1. cubic Hf<sub>3</sub>NbN<sub>4</sub> (Pm-3m, No. 221): DFT-r2SCAN unit cell volume 90.40 Å³, number of formula units Z 1
2. 9M-BaIrO<sub>3</sub>: DFT-r2SCAN cell volume V (60 atoms) 841.8 Å³
3. tetragonal Tb<sub>7</sub>Ni<sub>4</sub>Sn<sub>13</sub> (P4/m, No. 83): DFT-PBE volume of the conventional unit cell (Z = 1) 565.0 Å³, volume per atom 23.54 Å³
4. tetragonal Sr<sub>2</sub>MnO<sub>2</sub>Cl<sub>2</sub> (I4/mmm, No. 139): DFT-HSE06 cell volume V (Z = 2) 263.0 Å³
5. Zn2BVO6 (R3): DFT-PBEsol unit-cell volume (hexagonal axes) 286.0 Å³, number of atoms in the cell 30
6. Mn2B2Si (Cmmm): DFT-r2SCAN cell volume V (Z = 2) 83.49 Å³, volume per atom 8.349 Å³
7. rhombohedral InGeTe (R-3m, No. 166): r2SCAN+rVV10 unit cell volume (hexagonal axes, Z = 6) 560.7 Å³
8. monoclinic Rb<sub>3</sub>Ce<sub>2</sub>AcSe<sub>6</sub> (C2/m, No. 12): r2SCAN+rVV10 cell volume V (Z = 2) 813.6 Å³
9. monoclinic PdCrO<sub>2</sub> (C2/m, No. 12): DFT (LDA) cell volume V (8 atoms) 82.72 Å³
10. Ca2Eu2Ni3B5 (C2/m): PBE+U volume of the unit cell (Z = 2) 443.3 Å³
11. kesterite Cu<sub>2</sub>ZnSnS<sub>4</sub>: r2SCAN+rVV10 unit cell volume 313.1 Å³, number of formula units Z 2, volume per atom 19.57 Å³
12. tetragonal YScCu<sub>2</sub> (P4/mmm, No. 123): DFT-PBEsol volume of the unit cell (Z = 1) 73.07 Å³, volume per atom 18.27 Å³
13. Ba2SnVO6 (P4/mmm): DFT-PBE unit cell volume (10 atoms) 135.4 Å³
14. cubic MnRu<sub>2</sub>Sb (Fm-3m, No. 225): DFT-PBEsol unit cell volume (Z = 4) 233.8 Å³
15. monoclinic Ti<sub>2</sub>NbAl<sub>2</sub> (P2<sub>1</sub>/m, No. 11): DFT-r2SCAN cell volume V 1318 Å³, number of atoms in the cell 80, volume per atom 16.48 Å³
16. orthorhombic Sn<sub>2</sub>WCrS<sub>8</sub> (Pmm2, No. 25): DFT (LDA) (remark: doubtful: the cells may differ in a second way, such as a distortion that only some of them made, so their differences needn't come from the stated change) unit cell volume 227.3 Å³, number of formula units Z 1
17. monoclinic AlGaBN<sub>3</sub> (Pm, No. 6): PET-OMat-S (machine-learned potential) unit-cell volume 111.5 Å³, number of formula units Z 2, volume per atom 9.288 Å³
18. tetragonal Sr<sub>2</sub>ZrSnO<sub>6</sub> (P4mm, No. 99): DFT-PBEsol volume of the unit cell 137.8 Å³, number of formula units Z 1
19. tetragonal Ga<sub>4</sub>Si (I4/m, No. 87): DFT-PBEsol unit cell volume 171.5 Å³, number of atoms in the cell 10
20. B2 PdAl: PET-OMAD-S (machine-learned potential) unit cell volume 28.15 Å³, number of formula units Z 1
21. VO2(B) (C2/m): DFT-PBE unit cell volume (Z = 8) 274.3 Å³
22. orthorhombic ScRh<sub>2</sub>Sn<sub>2</sub> (Pmmn, No. 59): DFT-r2SCAN volume of the conventional unit cell (Z = 2) 191.2 Å³
23. monoclinic SnGeO<sub>4</sub> (P2<sub>1</sub>/c, No. 14): DFT-HSE06 cell volume (12 atoms) 116.6 Å³
24. B1 NbC: DFT-PBEsol cell volume (Z = 4) 88.01 Å³, volume per atom 11.00 Å³
25. clinopyroxene MgGeO3 (C2/c): r2SCAN+rVV10 volume of the conventional unit cell (Z = 8) 430.4 Å³, volume per atom 10.76 Å³
26. Cu3Au-type Pt<sub>3</sub>In: SG4 unit-cell volume (Z = 1) 63.47 Å³
27. trigonal Cs<sub>2</sub>NaInH<sub>6</sub> (P-3m1, No. 164): DFT-r2SCAN unit-cell volume (30 atoms) 532.5 Å³, volume per atom 17.75 Å³
28. monoclinic La<sub>4</sub>SbAs<sub>2</sub>Te (P2/m, No. 10): HSE12 cell volume V 254.0 Å³, number of atoms in the cell 8
29. trigonal HfMn<sub>3</sub> (P3m1, No. 156): DFT-PBEsol unit cell volume 155.4 Å³, number of atoms in the cell 12
30. cubic Cu<sub>4</sub>InSb (F-43m, No. 216): PET-MAD-S 1.6 (machine-learned potential) volume of the conventional unit cell (Z = 4) 365.7 Å³
31. rhombohedral SbB<sub>4</sub>As<sub>5</sub> (R3m, No. 160): DFT-r2SCAN unit cell volume (hexagonal axes, Z = 3) 492.5 Å³
32. CsVOBr2Cl2 (C2): DFT-PBEsol unit cell volume 410.9 Å³, number of atoms in the cell 14